{"formula": "GaAl5P3As3", "sg": "Pmm2", "xc": "r2SCAN", "lowest optical phonon at the zone centre (negative if imaginary) [cm⁻¹]": 79.96, "mean linear thermal expansion coefficient at 300 K [10⁻⁶/K]": 3.895, "mean Grüneisen parameter at 300 K": 0.590, "heat capacity at constant pressure at 300 K [J/(mol K)]": 257.5, "entropy at 298.15 K [J/(mol K)]": 294.6}
{"formula": "Pb2HfNbO6", "sg": "P4/mmm", "case": "ordered P4/mmm structure with 33% unlike-atom pairs", "xc": "PBEsol+DMFT", "electronic heat capacity coefficient γ [mJ/(mol K²)]": 15.14}
{"formula": "CrWN2", "sg": "Cm", "case": "(001) plane strained biaxially by -2.25%, remaining dimensions unchanged", "xc": "PBEsol+DMFT", "electronic heat capacity coefficient γ [mJ/(mol K²)]": 21.100}
{"formula": "Co2ZnAl3(101)", "sg": "P4/mmm", "case": "film thickness 5.5 Å", "xc": "PBEsol+DMFT", "electronic heat capacity coefficient γ [mJ/(mol K²)]": 15.936}
{"formula": "La2Cu2Ag3", "sg": "C2/m", "xc": "r2SCAN", "energy above hull [meV/atom]": 69, "cohesive energy [eV/atom]": 3.64, "states at Fermi level [per eV per atom]": 0.58, "unenhanced Sommerfeld coefficient [mJ/(mol K²)]": 9.66, "density [g/cm³]": 8.11}
{"formula": "LaSbO", "sg": "I4/mmm", "xc": "r2SCAN", "energy above hull [meV/atom]": 17, "cohesive energy [eV/atom]": 5.56, "states at Fermi level [per eV per atom]": 0.20, "unenhanced Sommerfeld coefficient [mJ/(mol K²)]": 1.44, "density [g/cm³]": 6.34, "formation energy with spin-orbit coupling [eV/atom]": -2.461}
{"formula": "NbMo2", "sg": "Fmmm", "xc": "PET-OMAD-S (machine-learned potential)", "lowest optical phonon at the zone centre (negative if imaginary) [cm⁻¹]": 142.3, "mean linear thermal expansion coefficient at 300 K [10⁻⁶/K]": 5.290, "mean Grüneisen parameter at 300 K": 1.455, "heat capacity at constant pressure at 300 K [J/(mol K)]": 70.38, "entropy at 298.15 K [J/(mol K)]": 88.38}
{"formula": "BaRh6Bi4", "sg": "P-6m2", "xc": "r2SCAN", "energy above hull [meV/atom]": 100, "cohesive energy [eV/atom]": 4.19, "states at Fermi level [per eV per atom]": 0.51, "unenhanced Sommerfeld coefficient [mJ/(mol K²)]": 13.1, "density [g/cm³]": 11.78, "formation energy with spin-orbit coupling [eV/atom]": -0.156}
{"formula": "Ca3Mn2V3O12", "sg": "Ia-3d", "xc": "r2SCAN+U", "energy above hull [meV/atom]": 0.0, "states at Fermi level [per eV per atom]": 0.30, "unenhanced Sommerfeld coefficient [mJ/(mol K²)]": 14.0, "density [g/cm³]": 3.89}
{"formula": "Y3RhIr2Al2Sn", "sg": "Amm2", "xc": "r2SCAN", "energy above hull [meV/atom]": 76, "cohesive energy [eV/atom]": 5.65, "states at Fermi level [per eV per atom]": 0.57, "unenhanced Sommerfeld coefficient [mJ/(mol K²)]": 12.06, "density [g/cm³]": 8.66, "formation energy with spin-orbit coupling [eV/atom]": -0.921}
{"formula": "WMn2Pt", "sg": "P4/mmm", "xc": "PBEsol+DMFT", "electronic heat capacity coefficient γ [mJ/(mol K²)]": 27.652}
{"formula": "Co3Pt2NiSi3", "sg": "P3m1", "case": "(11-20) surface, 3.8 Å film", "xc": "PBEsol+DMFT", "electronic heat capacity coefficient γ [mJ/(mol K²)]": 139.77}
{"formula": "Nb4CoAs(101)", "sg": "P4/mcc", "case": "film thickness 3.9 Å", "xc": "PBEsol+DMFT", "electronic heat capacity coefficient γ [mJ/(mol K²)]": 12.336}
{"formula": "SrIr3Ge2", "sg": "P6/mmm", "xc": "r2SCAN", "energy above hull [meV/atom]": 45, "cohesive energy [eV/atom]": 5.71, "states at Fermi level [per eV per atom]": 0.39, "unenhanced Sommerfeld coefficient [mJ/(mol K²)]": 5.52, "density [g/cm³]": 12.63, "formation energy with spin-orbit coupling [eV/atom]": -0.534}
{"formula": "double perovskite Nd2NiMnO6", "xc": "r2SCAN+U", "vibrational entropy (50 K) [J/(mol K)]": 12, "vibrational entropy (100 K) [J/(mol K)]": 46, "vibrational entropy (200 K) [J/(mol K)]": 126, "vibrational entropy (298 K) [J/(mol K)]": 197, "vibrational entropy (600 K) [J/(mol K)]": 349, "vibrational entropy (1000 K) [J/(mol K)]": 471}
{"formula": "Sc2CoSn6", "sg": "Cmmm", "xc": "r2SCAN", "energy above hull [meV/atom]": 28, "cohesive energy [eV/atom]": 3.88, "states at Fermi level [per eV per atom]": 0.43, "unenhanced Sommerfeld coefficient [mJ/(mol K²)]": 9.18, "density [g/cm³]": 7.13, "formation energy with spin-orbit coupling [eV/atom]": -0.289}
{"formula": "Cr2Ru3Rh3Cd4", "sg": "Pmmm", "xc": "PBEsol+DMFT", "electronic heat capacity coefficient γ [mJ/(mol K²)]": 45.86}
{"formula": "InRhVO6", "sg": "Pmmn", "xc": "PET-OMat, harmonic, on a structure that the potential relaxed and DFT didn't", "ratio of the lowest phonon gap's upper edge to its lower (1 if there is no gap) by a learned potential": 1.02, "zero-point energy by a learned potential [meV per atom]": 70.7, "vibrational entropy at 298 K by a learned potential [J/(mol K)]": 169.2}
{"formula": "Ca4IrRhAg2N2", "sg": "I4/mmm", "xc": "PBEsol+DMFT", "electronic heat capacity coefficient γ [mJ/(mol K²)]": 8.82}
{"formula": "Ni3Mn2V(PO4)6", "sg": "R3", "xc": "r2SCAN+U", "energy above hull [meV/atom]": 123, "states at Fermi level [per eV per atom]": 0.27, "unenhanced Sommerfeld coefficient [mJ/(mol K²)]": 22.7, "density [g/cm³]": 3.53}
{"formula": "ScIr2Al", "sg": "P4/mmm", "xc": "r2SCAN", "energy above hull [meV/atom]": 28, "cohesive energy [eV/atom]": 6.53, "states at Fermi level [per eV per atom]": 0.20, "unenhanced Sommerfeld coefficient [mJ/(mol K²)]": 1.88, "density [g/cm³]": 12.67, "formation energy with spin-orbit coupling [eV/atom]": -1.043}
{"formula": "HfTiWSi6", "sg": "P2", "xc": "PBEsol+DMFT", "electronic heat capacity coefficient γ [mJ/(mol K²)]": 5.346}
{"formula": "YMnCoB2", "sg": "I-4m2", "xc": "r2SCAN", "energy above hull [meV/atom]": 61, "cohesive energy [eV/atom]": 5.32, "states at Fermi level [per eV per atom]": 0.35, "unenhanced Sommerfeld coefficient [mJ/(mol K²)]": 4.10, "density [g/cm³]": 6.14}
{"formula": "Y2NiIr3Ge4", "sg": "P-4m2", "xc": "r2SCAN", "energy above hull [meV/atom]": 61, "cohesive energy [eV/atom]": 5.74, "states at Fermi level [per eV per atom]": 0.45, "unenhanced Sommerfeld coefficient [mJ/(mol K²)]": 10.7, "density [g/cm³]": 10.51, "formation energy with spin-orbit coupling [eV/atom]": -0.759}
{"formula": "GdCd3", "sg": "P63/mmc", "xc": "r2SCAN", "energy above hull [meV/atom]": 0.0, "cohesive energy [eV/atom]": 2.11, "states at Fermi level [per eV per atom]": 0.45, "unenhanced Sommerfeld coefficient [mJ/(mol K²)]": 4.24, "density [g/cm³]": 8.68}
{"formula": "Pd7Se4", "sg": "P21212", "xc": "r2SCAN", "vibrational entropy (50 K) [J/(mol K)]": 54, "vibrational entropy (100 K) [J/(mol K)]": 157, "vibrational entropy (200 K) [J/(mol K)]": 315, "vibrational entropy (298 K) [J/(mol K)]": 417, "vibrational entropy (600 K) [J/(mol K)]": 604, "vibrational entropy (1000 K) [J/(mol K)]": 744}
{"formula": "Zr3Te2", "sg": "I4/mmm", "xc": "r2SCAN+rVV10, harmonic, at constant volume", "harmonic heat capacity at 298 K by r2SCAN [J/(mol K)]": 119.5}
{"formula": "Pd6CuAl2", "sg": "Fmmm", "xc": "r2SCAN", "energy above hull [meV/atom]": 0.0, "cohesive energy [eV/atom]": 4.58, "states at Fermi level [per eV per atom]": 0.30, "unenhanced Sommerfeld coefficient [mJ/(mol K²)]": 6.39, "density [g/cm³]": 9.89}
{"formula": "Mg2Ni6B", "sg": "Fm-3m", "xc": "r2SCAN", "energy above hull [meV/atom]": 8, "cohesive energy [eV/atom]": 4.40, "states at Fermi level [per eV per atom]": 0.78, "unenhanced Sommerfeld coefficient [mJ/(mol K²)]": 16.47, "density [g/cm³]": 6.79}
{"formula": "molybdenum (Mo)", "case": "under biaxial strain of -1.6% in the (110) plane", "xc": "PBEsol+DMFT", "electronic heat capacity coefficient γ [mJ/(mol K²)]": 1.509, "measured": "unstrained Mo (Im-3m): Sommerfeld coefficient = 1.83 mJ/(mol K²) (natural isotopic composition)"}
{"formula": "MgHfNbAg", "sg": "P4mm", "xc": "PBEsol+DMFT", "electronic heat capacity coefficient γ [mJ/(mol K²)]": 6.756}
{"formula": "amorphous Zr50B31Al19", "xc": "r2SCAN", "remark": "a learned potential made the glass", "vibrational entropy at 300 K [k_B per atom]": 3.02, "zero-point energy [meV/atom]": 52.9}